## InRhSc2 (P4/mmm)
r2SCAN results
shear modulus G: 37 GPa
tensile modulus: 99 GPa

## O6SnSr2Ti (Fm-3m)
r2SCAN results
shear modulus G: 107 GPa
tensile modulus: 268 GPa
Poisson's ratio ν: 0.25
volumetric mass density: 5.75 g cm⁻³
bulk modulus of elasticity: 177 GPa
universal anisotropy factor AU: 0.01

## Sm3BeCrS7 (P63)
r2SCAN results
shear modulus G: 39.5 GPa
tensile modulus: 98.0 GPa
Poisson's ratio ν: 0.24
volumetric mass density: 4.91 g cm⁻³
bulk modulus of elasticity: 62.5 GPa
universal anisotropy factor AU: 0.07

## GeInSe3 (R-3)
r2SCAN results
shear modulus G: 14 GPa
tensile modulus: 35 GPa